Computed values

Within r2SCAN+rVV10, TlOH in P21 is found to have a unit cell volume of 95.76 Å³ and a number of atoms in the cell of 6.

Within r2SCAN, Co<sub>3</sub>Ir<sub>3</sub>V<sub>2</sub> in Pmmm is found to have a cell volume of 100.1 Å³, a number of formula units Z of 1 and a volume per atom of 12.51 Å³.

Al<sub>2</sub>AsGaP<sub>2</sub> in I4mm was studied in PBEsol, where its conventional cell volume (12 atoms) equals 202.4 Å³.

YbFe4Al8 in I4/mmm was studied in r2SCAN, where its unit cell volume (Z = 2) equals 378.8 Å³.

V6Ru7 in R-3m was studied in r2SCAN, where its cell volume (hexagonal axes, 39 atoms) equals 523.2 Å³.

ordered Ta<sub>0.5</sub>Nb<sub>0.5</sub>P in P1 was studied in PET-OMat-S (machine-learned potential), where its unit cell volume (12 atoms) equals 192.5 Å³.

Within r2SCAN, Ag<sub>4</sub>AsClSe<sub>4</sub> in P4/n is found to have a volume of the unit cell of 491.6 Å³ and a number of formula units Z of 2.

As<sub>2</sub>CdMg<sub>2</sub> in Fdd2 was studied in r2SCAN+rVV10, where its volume of the unit cell (Z = 8) equals 934.4 Å³.

Within PBEsol, Co2Cu4AgMg in Pmm2 is found to have a cell volume of 100.3 Å³ and a number of atoms in the cell of 8.

Within PET-OMAD-S (machine-learned potential), HfScW<sub>4</sub> in F-43m is found to have a unit-cell volume of 431.0 Å³ and a number of formula units Z of 4.

Within Stillinger-Weber (force field), ordered Cd<sub>0.25</sub>Hg<sub>0.25</sub>Zn<sub>0.5</sub>Se<sub>0.125</sub>S<sub>0.875</sub> in Pm is found to have a volume of the unit cell of 362.7 Å³ and a number of atoms in the cell of 16.

Within PBE, LiPd<sub>2</sub>Sc in Fm-3m is found to have a unit cell volume (Z = 4) of 257.4 Å³ and a volume per atom of 16.09 Å³.

Within GFN1-xTB (tight binding), ScSi<sub>4</sub>Sn<sub>3</sub> in Pm-3m is found to have a volume of the conventional unit cell (8 atoms) of 143.3 Å³.

Within AM05, Bi<sub>2</sub>PbS<sub>4</sub> in Pnma (remark: it relaxed far from the starting structure) is found to have a volume of the conventional unit cell of 718.5 Å³, a number of formula units Z of 4 and a volume per atom of 25.66 Å³.

CaHgSn in P6<sub>3</sub>mc was studied in r2SCAN, where its unit cell volume equals 157.9 Å³ and its number of formula units Z equals 2.

Within r2SCAN+D4, C15 ZrV2 in Fd-3m is found to have a unit cell volume (24 atoms) of 405.6 Å³.

B<sub>3</sub>InP<sub>3</sub>Sb in R3m was studied in PET-OMAD-S (machine-learned potential), where its volume of the conventional unit cell (hexagonal axes, Z = 3) equals 383.9 Å³.

Within HSE06, GePb<sub>4</sub>Sn<sub>3</sub> in P-43m is found to have a unit cell volume of 293.6 Å³, a number of formula units Z of 1 and a volume per atom of 36.71 Å³.

cadmium monoxide in P6<sub>3</sub>/mmc was studied in r2SCAN+D4, where its unit cell volume (Z = 2) equals 71.50 Å³.

TiAs in Fm-3m was studied in PBEsol, where its volume of the conventional unit cell (Z = 4) equals 134.7 Å³.

Within PET-OMat-S (machine-learned potential), CoFe<sub>10</sub>Ni in P-1 is found to have a conventional cell volume (12 atoms) of 138.6 Å³ and a volume per atom of 11.55 Å³.

Y6In5Ga in Cmmm was studied in PBEsol, where its unit cell volume (24 atoms) equals 597.3 Å³ and its volume per atom equals 24.89 Å³.

In<sub>2</sub>ScTa in Cmmm was studied in PET-OMat-S (machine-learned potential), where its volume of the unit cell (8 atoms) equals 166.7 Å³.

ZnSnN2 in P3m1 was studied in PET-OMat-S (machine-learned potential), where its unit cell volume (Z = 1) equals 56.19 Å³.

Li2Sb2O3Te3 in R3 was studied in PBEsol, where its volume of the unit cell (hexagonal axes) equals 617.8 Å³, its number of atoms in the cell equals 30 and its volume per atom equals 20.59 Å³.

CHfV in Pmn2<sub>1</sub> was studied in PET-OMat-S (machine-learned potential), where its conventional cell volume (Z = 2) equals 81.96 Å³.

Within r2SCAN+rVV10, AgNiTi<sub>4</sub> in P4/mmm is found to have a unit-cell volume (Z = 1) of 93.79 Å³.

Within r2SCAN+rVV10, CrGeS<sub>3</sub> in R-3 is found to have a unit cell volume (hexagonal axes, 30 atoms) of 581.1 Å³.

Within PET-MAD-S 1.6 (machine-learned potential), Ti2NbGe6 in C222 is found to have a unit cell volume of 285.5 Å³ and a number of formula units Z of 2.

CdSiBr6 in R-3 was studied in PBEsol, where its unit cell volume (hexagonal axes) equals 633.0 Å³ and its number of formula units Z equals 3.

KLaO<sub>4</sub>V in Pbcm was studied in PBE+U, where its unit cell volume equals 404.0 Å³ and its number of atoms in the cell equals 28.

Within r2SCAN, CdIn<sub>2</sub>P<sub>4</sub>Si in I-42m is found to have a volume of the conventional unit cell of 375.4 Å³ and a number of atoms in the cell of 16.